Sc2ZrNbN4 (P2/m)
functional: r²SCAN
electronic density of states at the Fermi level N(E_F): 0.33 per eV per atom

ordered Mg0.25Hg0.75S0.5Se0.5 (Fmm2, #42)
functional: PET-OMAD-S (machine-learned potential)
V/N: 26.2 Å^3/atom

strontium scandium ruthenium oxide Sr2ScRuO6 (C2/m, #12)
functional: r²SCAN
ΔH_f: -2.77 eV per atom

ordered Sn1.5Ge0.5C5 (R3m, #160)
functional: PBEsol
ΔH_f: 1.27 eV per atom

Ag-Au-Zn compound Ag2Au4Zn5 (C2/m, #12)
functional: r²SCAN
volume-normalized absorption cross section of a small nanosphere in water (400–700 nm): 15 μm²/μm³
volume-normalized absorption cross section of a small nanosphere in water (700–1350 nm): 1.6 μm²/μm³

film of PbSe (100) (Fm-3m) on Ba2HfS4 (001) (I4/mmm)
functional: r²SCAN+rVV10 with HSE06 band edges
valence-band offset (PbSe minus Ba2HfS4): 1.23 eV
conduction-band offset (PbSe minus Ba2HfS4): -0.0815 eV

Ca-La-Ir compound CaLa2Ir (R-3m, #166)
functional: PBEsol
wavenumber of the lowest-lying optical phonon at the Brillouin zone centre (negative if imaginary): 50.69 cm⁻¹

KMnF4·H2O (C2/c, #15)
functional: r²SCAN+U
bulk modulus: 27 GPa

L21 ScNi2In
functional: r²SCAN
crystallographic density D_x: 7.62 g/cm3
E_compound − E_competing phases: 4 meV per atom
DOS at the Fermi level: 0.58 per eV per atom

sodium trifluoromanganate (Pnma, #62)
functional: SCAN
bulk modulus: 71 GPa

In2PbCl6 (R3)
functional: PBEsol
ε(0): 14.5

titanium vanadium nitride Ti2V2N3 (C2/m, #12)
functional: HSE06
max abs(m) in V atomic spheres: 0.62 μB
max abs(m) in Ti atomic spheres: 0.16 μB